Simulation summary

Calculations on amorphous hafnium scandium oxide (Hf₀.₆₇Sc₀.₃₃O₁.₈₃₅) with r2SCAN with HSE06's shift (remark: a learned potential made the glass) yield a theoretical Tauc bandgap Eg of 5.433 eV and a refractive index n at λ = 633 nm of 2.095. As measured, RbF (Fm-3m) has a density of 3.843 g/cm³ (rock salt, 300 K, X-ray density) and a cohesive energy of 3.55 eV per atom. Calculations on rock-salt rubidium fluoride with r²SCAN yield a density of 3.88 g/cm³ and an energy of cohesion of 3.68 eV per atom. Calculations on Ca₃Ti₂O₇(100) covered by Rb₂S₃(010) with r2SCAN+rVV10 with HSE06 band edges yield a band offset VBM(film) − VBM(substrate) of 1.22 eV and a band offset CBM(film) − CBM(substrate) of -0.42 eV. With r²SCAN, we obtain for SrPd₂AsP₃ (Imm2) (-1.6% isotropic strain within the (010) plane) a density of states within about 0.2 eV of the Fermi energy of 0.149 states/eV per atom, an elastic strain energy of 6.438 meV per atom and a mean in-plane normal stress in the tension-positive convention of -3.342 GPa. Calculations on hexagonal C40 titanium disilicide (ε_biax = +2% in the (101̄0) plane, all other strains zero) with LDA yield a density of states within about 0.2 eV of the Fermi energy of 0.413 states/eV per atom, an elastic strain energy of 13.93 meV per atom and a mean in-plane normal stress in the tension-positive convention of 7.970 GPa. With r2SCAN+rVV10, we obtain for C2/m NbTe2(20-1) on P42/mnm RuO2(100) a work of separation (WoS) of 0.34 J m⁻², a smallest cross-interface atomic separation of 2.79 Å and a V_CPD of -0.83 eV. With r2SCAN+rVV10, we obtain for CsPb2F5 (I4/mmm) a formation energy per atom of -2.67 eV per atom. With MS0, we obtain for a neutral Sn vacancy in Hf6RhSn2 (P-62m) (27-atom cell) a density of states within about 0.4 eV of the Fermi energy of 0.877 states/eV per atom. Calculations on orthorhombic lithium gallium disulfide with r²SCAN yield an RMS atomic displacement (Li, a axis, 298 K) of 0.140 Å, a r.m.s. amplitude of vibration of lithium parallel to the b axis at 298 K of 0.135 Å, a u_rms of Li along c at 298 K of 0.142 Å, an RMS atomic displacement (Ga, a axis, 298 K) of 0.097 Å, a r.m.s. amplitude of vibration of gallium parallel to the b axis at 298 K of 0.099 Å and a u_rms of Ga along c at 298 K of 0.099 Å. With r²SCAN, we obtain for Au₃ScO₆ (P1̄) a single-crystal elastic constant C24 of -17.1 GPa, a single-crystal elastic constant C25 of 9.9 GPa, a single-crystal elastic constant C26 of -70.8 GPa, a single-crystal elastic constant C34 of -11.0 GPa, a single-crystal elastic constant C35 of 6.0 GPa and a single-crystal elastic constant C36 of -30.2 GPa. Calculations on PrNiO₃ (R3̄c) with optB88-vdW+U+SOC yield a magnetic moment of 0.48 μB/atom. With r2SCAN + SOC, we obtain for positive charge carriers (holes) in Cu₂ZnSnSe₃S (P1) (remark: The undoped crystal's own electrons and holes change the coefficient by 10 μV/K or more up to 10¹⁸ per cm³ at 300 K, up to 10¹⁹ at 600 K and up to 10²⁰ at 900 K, and the second set's often at heavier doping and lower temperature too. Those values, of which some even have their sign reversed, hang on the gap, and on giving electrons and holes the same relaxation time. r2SCAN usually makes a gap too narrow. HSE06 gives these bands a gap of 0.86 eV) an absolute Seebeck coefficient S(T = 300 K) at doping level N = 1e+18 cm⁻³ of 423 μV K⁻¹, an absolute Seebeck coefficient S(T = 300 K) at doping level N = 1e+19 cm⁻³ of 333 μV K⁻¹, an absolute Seebeck coefficient S(T = 300 K) at doping level N = 1e+20 cm⁻³ of 176 μV K⁻¹ and an absolute Seebeck coefficient S(T = 300 K) at doping level N = 1e+21 cm⁻³ of 67 μV K⁻¹. Calculations on Ta₄Nb₃Ni₆ (R3̄m) with r²SCAN yield a CIE L* of 80, a colour parameter a* of 2, a CIELAB b* (+ yellow, − blue) of -1 and a chroma C* of 2. Calculations on C₉H₁₀N₄O₂ (P1̄) with r2SCAN+rVV10 yield a rate of change of the band gap with pressure of -141 meV/GPa, a theoretical band-gap deformation potential dE_g/d ln V of 1.81 eV, a theoretical hydrostatic deformation potential of the lowest direct gap (dE/d ln V) of 1.81 eV and a bulk modulus (K) of 12.8 GPa. With r2SCAN+U, we obtain for Na₃WF₈ (C2/c) a m(W) of 0.50 Bohr magnetons. Calculations on CaPtGe₂Si (I4mm) with r²SCAN yield a ⟨q_Bader⟩(Ca) of 1.45 e, a ⟨q_Bader⟩(Pt) of -1.53 e, a ⟨q_Bader⟩(Ge) of -0.02 e and a ⟨q_Bader⟩(Si) of 0.12 e. With r2SCAN+D4, we obtain for In₂Al₂PAs₃ (P4̄m2) (ε_biax = +2% in the (110) plane, all other strains zero) a theoretical energy band gap of 1.13 eV. Calculations on Ho replacing Na in rhombohedral NaErS₂ (R-3m) (in the growth that favours it most) with r2SCAN with HSE06 band edges (remark: further charges may be stable) yield a midgap formation energy of -1.96 eV. When TiB2 (P6/mmm) is measured, the band gap is 0 eV (a metal, no gap). Calculations on AlB2-type titanium diboride (P6/mmm) with HLE17 yield a theoretical energy band gap of 0.00 eV. Calculations on a Sc₂C(0001)/Ga₄GeO₈(201̄) stack with r2SCAN+rVV10 with HSE06 band edges (remark: this method failed a lab check: a barrier's change between two metals on one substrate) yield a Schottky barrier to the conduction band of 0.13 eV and a Schottky barrier to the valence band of 4.12 eV. Calculations on WRhPt (Imm2) with r²SCAN (remark: metallic, and in good metals electrons carry most of the heat) yield an electronic thermal conductivity from the Wiedemann–Franz law at 300 K of 61 W/(m K), a ratio of bulk modulus to shear modulus of 2.04, a P-wave velocity VP of 5.34 km s⁻¹, a shear wave velocity of 2.91 km s⁻¹, an average speed of sound of 3.24 km s⁻¹, a T_Debye of 394 K and a minimum lattice thermal conductivity κ_min of 1.0 W/(m K). With AM05, we obtain for CaMg₆Sc (P6̄m2) (constrained to the CaMg₆Y lattice) a density of states within about 0.2 eV of the Fermi energy of 0.808 states/eV per atom. Calculations on Ni₃PdAg (C2/c) with PBEsol yield a density of states within about 0.2 eV of the Fermi energy of 1.504 states/eV per atom, an electron spin polarization in an energy window around EF of -75.22 % and a highest spin moment of any atom of 0.693 Bohr magnetons. With r²SCAN, we obtain for TaVN₂ (Pmma) an electron-phonon resistivity at 300 K of 30.4 μΩ-cm.